Computed values

Formula, Symmetry, Case, Functional, Remark, Result
KNbO3/LaGaO3 heterostructure grown on LaGaO3(001), -, -, a dielectric-dependent hybrid with spin–orbit coupling, -, hole barrier from the first layer into the second 0.055 eV; calculated first layer's gap 2.989 eV; calculated second layer's gap 5.822 eV
Sn7Ir2Ca, I4/mmm, -, DFT (r2SCAN), -, density of states within about 0.2 eV of the Fermi level 0.370 states/eV per atom
BaB2O4, R3c, -, DFT (r2SCAN), -, energy of formation -2.9 eV/atom
a-CaO on a WSe2 monolayer substrate, -, -, r2SCAN with hybrid band edges, a learned potential made the glass; this method failed its lab check, electron barrier 2.471 eV; hole barrier 0.534 eV
InSbTe3, R3m, T/K = 300, r2SCAN+rVV10, -, cubic forces at classical thermal displacements percent of harmonic 22; four phonon percent of heat carrying phonons scattering 12; tunnelling percent of conductivity 19
AlRu4Zr3, Pmmm, -, DFT (r2SCAN), -, wavelength (dip in reflectance) 660 nm; reflectance (dip in reflectance) 48 %
Na3BO3, P21/c, -, DFT (r2SCAN), -, hole mass (normal to the bc plane) 5.0 m_e; hole mass (along c) 23 m_e; hole mass (along b) 24 m_e
C4H6N4O8, P-1, -, r2SCAN+rVV10, -, electron mass (at 9° from b) 7.3 m_e; electron mass (at 11° from the normal to the ab plane) 13 m_e; electron mass (at 17° from the normal to the bc plane) 43 m_e
RuVO5, P4/n, -, r2SCAN+rVV10, -, largest atomic moment 1.15 μB; magnetisation 0.00 T; lead of parallel spins over the best other order -198 meV per magnetic atom
ZnHg2S3, Cmc21, -, DFT (r2SCAN), -, elastic constant (C11) 92.9 GPa; elastic constant (C12) 54.1 GPa; elastic constant (C13) 43.9 GPa; elastic constant (C22) 94.2 GPa; elastic constant (C23) 45.0 GPa; elastic constant (C33) 108 GPa
C10H11NO4S, P-1, -, r2SCAN+rVV10, -, elastic constant (C45) -1.5 GPa; elastic constant (C46) 2.0 GPa; elastic constant (C56) -1.5 GPa
Ce2LaH6, Immm, -, DFT (r2SCAN), -, net moment 0.0 μB/atom